We ran PBEsol on RbMgAgTe2 (I-4m2) and found that its atomic volume is 30.7 Å^3/atom.
When Ta3Mn3N (I41md) is calculated with r²SCAN, the atomic volume is 13.7 Å^3/atom.
We ran PBEsol on CsBiSSe (R3m) (-1.6% biaxial strain in the (0001) plane) and found that its atomic volume is 30.7 Å^3/atom.
We ran B1WC on HgGa2Se4 (P-42m) and found that its atomic volume is 25.2 Å^3/atom.
We ran r²SCAN on KZnH2F (Pnma) and found that its atomic volume is 16.1 Å^3/atom.
We ran r2SCAN+rVV10 on GaSBr (Pca21) and found that its atomic volume is 26.0 Å^3/atom.
When IrCo2AgAl4 (R-3m) is calculated with HISS (remark: doubtful: the cells may be in different spin or electronic states, so their differences needn't come from the stated change), the atomic volume is 12.8 Å^3/atom.
We ran r2SCAN+rVV10 on BiScTe3 (R3m) and found that its atomic volume is 32.3 Å^3/atom.